Formula; Space group; System; Functional; Remark; Result
ThB4O8; C2/c; -; r2SCAN meta-GGA; -; energy separation between the two highest valence bands 0.07 eV
K3CaV2O8; C2/m; -; r2SCAN meta-GGA; -; "energy above the hull (EAH) 50 meV atom⁻¹; cohesive energy 5.14 eV per atom; mass density 2.87 g/cm³"
AuAl; P2_1/m; -; r2SCAN meta-GGA; -; "reflectance (λ = 450 nm) 62 %; reflectance (λ = 550 nm) 58 %; reflectance (λ = 633 nm) 61 %; reflectance (λ = 650 nm) 61 %"
C16H14MnN3O4; P-1; -; r2SCAN+rVV10; -; "energy above the hull (EAH) 228 meV atom⁻¹; cohesive energy 5.12 eV per atom; mass density 1.63 g/cm³"
TaW3Mo3Al; R3; on the lattice of TaNb3Mo3Al; vdW-DF2; -; density of states within about 0.2 eV of the Fermi energy 0.893 states/eV per atom
CmMnAsO; P4/nmm; -; r2SCAN meta-GGA; -; electron effective mass 3.30 m₀
Rb2Pd(NO2)2Cl2; Cmce; -; r2SCAN meta-GGA; has imaginary modes; "phonon ω_min (imaginary modes negative) -46 cm^-1; frequency of the highest phonon mode 1434 cm^-1; frequency of the uppermost LO branch as q → 0 1433 cm^-1"
HfCuF6; R-3; -; DFT (PBEsol); -; formation enthalpy -2.8 eV per atom
UCo2; Fd-3m; -; MACE-MPA-0 (machine-learned potential); -; lowest q = 0 optical phonon frequency ν_opt (minus sign if imaginary) 55.61 cm^-1
SrCa2YS4; P2/m; -; r2SCAN meta-GGA; -; "strontium electric field gradient (V_zz) -1.08 ×10²¹ V/m²; EFG asymmetry parameter η at the Sr site 0.07; unsigned quadrupole coupling constant (QCC) of Sr 7.98 MHz; highest NQR transition frequency for Sr 1.33 MHz; yttrium electric field gradient (V_zz) -0.70 ×10²¹ V/m²; EFG asymmetry parameter η at the Y site 0.43"
Cd2Zn3SSe4; C2; neutral Se_S center, 40-atom cell, from the pure elements; PET-MAD-S 1.6+D3(BJ) (machine-learned potential); -; defect formation energy 0.3 eV
BaLi4Y4; I4/mmm; -; r2SCAN meta-GGA; -; "density of states within about 0.2 eV of the Fermi energy 1.004 states/eV per atom; elastic stiffness coefficient c11 47.94 GPa; elastic stiffness coefficient c12 1.64 GPa; elastic stiffness coefficient c13 11.06 GPa; elastic stiffness coefficient c33 43.18 GPa; elastic stiffness coefficient c44 10.16 GPa"
Zr2Te3; C2/m; -; r2SCAN+rVV10; -; "dip position in the reflection spectrum 480 nm; reflectivity at the dip wavelength 27 %"
V13Mo3; Amm2; -; r2SCAN meta-GGA; -; volume per atom 14 Å^3/atom
Pb4Zr3TiO12; P1; -; r2SCAN meta-GGA; -; "Pb 6s orbital occupancy per atom 1.8; occupied Pb 6s band centre relative to the VBM -5.52 eV; Pb 6p orbital occupancy per atom 0.9; occupied Pb 6p band centre relative to the VBM -2.98 eV; Zr 4d orbital occupancy per atom 1.8; occupied Zr 4d band centre relative to the VBM -3.35 eV"
LaMg3Ni; P2_1/m; -; r2SCAN meta-GGA; -; "absorption cross section per particle volume (C_abs/V) for a small sphere immersed in water, 400 to 700 nm 17 μm²/μm³; absorption cross section per particle volume (C_abs/V) for a small sphere immersed in water, 700 to 1350 nm 4.2 μm²/μm³"
Sc4GeAs2S; P2/m; -; r2SCAN meta-GGA; -; "unsigned quadrupole coupling constant (QCC) of S 1.57 MHz; highest NQR transition frequency for S 0.829 MHz"
BaPtCl6; C2/c; Fe on Pt's site, in equilibrium with the phases into which the crystal would decompose; r2SCAN+rVV10 with HSE06 band edges; -; "formation energy at the VBM for charge state +1 0.70 eV; formation energy at the VBM for charge state 0 1.32 eV; formation energy at the VBM for charge state -1 2.69 eV; formation energy at the VBM for charge state -2 6.38 eV"
InGaO3(11-20) with a PbBrF(001) overlayer; -; -; r2SCAN+rVV10 with HSE06 band edges; -; ΔE_v (film relative to the substrate) -0.78 eV
Ba2AuIn7; P-4m2; -; r2SCAN meta-GGA; -; volume per atom 29 Å^3/atom
KCuFeCl5; C2/c; -; r2SCAN+U+rVV10; -; net magnetic moment μ 0.6 μ_B/atom
Zn7S3Te4; Imm2; -; DFT (PBEsol); -; volume per atom 24 Å^3/atom
Y2Ag2Te3Se; Cm; -; r2SCAN+rVV10; without LO-TO splitting; highest optical phonon frequency at Γ 181 cm^-1
TbSF; P4/nmm; at 600 K; r2SCAN meta-GGA; -; "κ_ph 2.6 W/(m·K); lattice thermal conductivity κ_l in the absence of isotopic disorder 2.6 W/(m·K); lattice thermal conductivity κ_L for 100 nm grains 2.1 W/(m·K); phononic thermal diffusivity 1.1 mm²/s; C_V 2.47 MJ/(m³ K); mode-heat-capacity-weighted average anharmonic linewidth as a percentage of frequency 5.2"